First-principles data

With MACE-MPA-0+D3(BJ) (machine-learned potential), we obtain for LiLaSe2 in R-3m a unit cell volume (hexagonal axes) of 297.6 Å³ and a number of formula units Z of 3.
With vdW-DF-cx, we obtain for Ba3W2O9 in R-3m a unit-cell volume (hexagonal axes) of 587.9 Å³ and a number of atoms in the cell of 42.
Calculations on VCrW in I4mm with HSE06 yield a unit cell volume (6 atoms) of 79.81 Å³.
With HSE06, we obtain for Aurivillius-phase SrBi2Nb2O9 in Cmc21 a cell volume (Z = 4) of 782.3 Å³.
With TPSS, we obtain for Ca2PdIn in P4/mmm a cell volume (Z = 1) of 99.21 Å³.
With PBE, we obtain for La3GdPt4Bi4 in P-43m a unit cell volume (Z = 1) of 332.7 Å³.
Calculations on Zn3P2O8 in C2/c with MACE-MPA-0 (machine-learned potential) yield a unit cell volume (Z = 4) of 718.3 Å³.
With PBE, we obtain for Fe3CoNi2 in C2/m a unit cell volume (12 atoms) of 135.7 Å³.
With r2SCAN, we obtain for Pd2Cu in Immm a unit cell volume of 83.40 Å³, a number of formula units Z of 2 and a volume per atom of 13.90 Å³.
Calculations on PtNi3GeSi3 in Pm with MACE-MPA-0 (machine-learned potential) yield a volume of the unit cell of 106.6 Å³, a number of formula units Z of 1 and a volume per atom of 13.32 Å³.
With r2SCAN, we obtain for ThPtPo in P4/nmm a unit cell volume (6 atoms) of 169.4 Å³ and a volume per atom of 28.23 Å³.
Calculations on PtAl4 in Ccce with PET-OMat-S (machine-learned potential) yield a volume of the unit cell of 356.9 Å³ and a number of atoms in the cell of 20.
With r2SCAN, we obtain for Y5Ga2Bi in I4/mcm a unit cell volume (Z = 4) of 867.8 Å³.
Calculations on NaPr3Te4 in Pm-3m with r²SCAN+rVV10 yield a conventional cell volume (Z = 1) of 259.6 Å³.
Calculations on Si12AsN15 in P3 with HSE06 yield a unit cell volume of 301.8 Å³ and a number of formula units Z of 1.
With SevenNet-0 (machine-learned potential), we obtain for V2IrC in R3m a unit cell volume (hexagonal axes, Z = 3) of 142.8 Å³.
Calculations on SnVGe2 in Pmm2 with PBEsol yield a cell volume (Z = 1) of 89.54 Å³ and a volume per atom of 22.39 Å³.
Calculations on Sc2CaZrO6 in R3 with PBE yield a unit cell volume (hexagonal axes) of 384.3 Å³ and a number of formula units Z of 3.
With SCAN+rVV10, we obtain for TiF in R-3m a cell volume V (hexagonal axes, Z = 6) of 154.6 Å³ and a volume per atom of 12.89 Å³.
Calculations on Mg3Cd in Pm-3m with SevenNet-0 (machine-learned potential) yield a cell volume V of 88.38 Å³ and a number of formula units Z of 1.
With rev-vdW-DF2, we obtain for Ag in R-3m a volume of the conventional unit cell (hexagonal axes, 9 atoms) of 159.7 Å³ and a volume per atom of 17.74 Å³.
With vdW-DF3-opt2, we obtain for rutile GeO2 a volume of the conventional unit cell (6 atoms) of 57.12 Å³.
With MACE-MPA-0 (machine-learned potential), we obtain for Ga2Al4SbPAs4 in C222 a unit cell volume (Z = 2) of 572.9 Å³ and a volume per atom of 23.87 Å³.
Calculations on CuIn3N2S2 in P-4m2 with rev-vdW-DF2 yield a volume of the unit cell of 147.5 Å³ and a number of atoms in the cell of 8.
Calculations on hexagonal CdTe with SevenNet-l3i5 (machine-learned potential) yield a unit-cell volume (4 atoms) of 145.6 Å³.
Calculations on Ag2InGaTe4 in I-4 with LDA yield a unit cell volume of 482.3 Å³ and a number of atoms in the cell of 16.
Calculations on Mo7RuN8 in P-3m1 with PET-OMAD-S (machine-learned potential) yield a volume of the unit cell (16 atoms) of 156.6 Å³.
With PET-OMAD-S (machine-learned potential), we obtain for HfTa2Si3C6 in P3m1 a unit-cell volume (12 atoms) of 149.6 Å³.
Calculations on Ti6In2C in P4/mmm with MACE-MPA-0 (machine-learned potential) yield a unit cell volume (9 atoms) of 147.7 Å³ and a volume per atom of 16.42 Å³.
Calculations on 4H-SnS2 with r²SCAN+D3(BJ) yield a volume of the conventional unit cell of 138.2 Å³ and a number of atoms in the cell of 6.
With r2SCAN, we obtain for Hf4VIn3 in P4/mmm a volume of the unit cell (Z = 1) of 166.4 Å³.
Calculations on Cs4Ce3USe8 in R-3m with r²SCAN+rVV10 yield a unit cell volume (hexagonal axes, Z = 3) of 1670 Å³ and a volume per atom of 34.80 Å³.